First-principles data

formula  space group  functional  electron effective mass [electron masses]
tetragonal PaCl<sub>4</sub> (protactinium tetrachloride)  I4<sub>1</sub>/amd  r2SCAN+rVV10  14.00
Cs2RbRuCl6  Fm-3m  r2SCAN+rVV10  8.20